{"formula": "SnTiS4", "sg": "Imma", "xc": "LDA", "unit-cell volume [Å³]": 488.6, "number of formula units Z": 4, "volume per atom [Å³]": 20.36}
{"formula": "MnTiCa2O6", "sg": "P4/mmm", "xc": "SevenNet-l3i5 (machine-learned potential)", "remark": "not the ground state", "unit-cell volume [Å³]": 113.9, "number of formula units Z": 1}
{"formula": "InHf6N", "sg": "R-3", "xc": "r2SCAN", "unit-cell volume (hexagonal axes) [Å³]": 471.4, "number of formula units Z": 3}
{"formula": "C3H5N9", "sg": "P-1", "xc": "r2SCAN+D3(BJ)-ATM", "unit-cell volume [Å³]": 329.6, "number of atoms in the cell": 34}
{"formula": "Rh2TlO4", "sg": "P21/m", "xc": "r2SCAN", "unit-cell volume (Z = 2) [Å³]": 208.2}
{"formula": "Zn2SnSiP4", "sg": "I-4", "xc": "HSE06", "unit-cell volume [Å³]": 334.1, "number of formula units Z": 2}
{"formula": "Ta2Nb3N5", "sg": "R-3m", "xc": "LDA", "unit-cell volume (hexagonal axes) [Å³]": 311.4, "number of formula units Z": 3}
{"formula": "Au2Pd2PtNi3", "sg": "Fmm2", "xc": "PBE", "unit-cell volume (32 atoms) [Å³]": 466.7}
{"formula": "LiGaCl4", "sg": "C2/m", "xc": "LDA", "unit-cell volume [Å³]": 233.4, "number of atoms in the cell": 12}
{"formula": "SnCl4", "sg": "P2/c", "xc": "PET-OMAD-S+D3(BJ) (machine-learned potential)", "unit-cell volume [Å³]": 251.2, "number of formula units Z": 2}
{"formula": "aragonite-type barium carbonate", "xc": "vdW-DF3-opt2", "unit-cell volume [Å³]": 299.8, "number of atoms in the cell": 20}
{"formula": "CuCo2CrN", "sg": "P4/mmm", "xc": "PBEsol", "unit-cell volume (Z = 1) [Å³]": 51.05}